r2SCAN gives Li3Mg4Hf9Cd2 (space group No. 146) a cell volume (hexagonal axes) of 1138 Å³, a number of formula units Z of 3 and a volume per atom of 21.08 Å³.

rigid-ion Morse (force field) predicts that Zr3SiO8 (space group No. 121) has a cell volume (Z = 2) of 262.1 Å³.

optB86b-vdW predicts that Cu3Au-type Ni3In has a cell volume of 51.17 Å³ and a number of formula units Z of 1.

HSE06 predicts that Ba5Sb4 (space group No. 64) has a cell volume of 1489 Å³ and a number of formula units Z of 4.

r2SCAN predicts that Cu2Zr2O5 (space group Immm) has a cell volume of 216.7 Å³, a number of formula units Z of 2 and a volume per atom of 12.04 Å³.

rSCAN predicts that LiNbPtHg (space group No. 216) has a cell volume (16 atoms) of 258.4 Å³.

PET-OMAD-S (machine-learned potential) gives CuTa2Sb3 (space group No. 115) a cell volume of 115.4 Å³ and a number of formula units Z of 1.

r2SCAN predicts that Rb2PdF5 (space group No. 123) has a cell volume of 154.6 Å³ and a number of formula units Z of 1.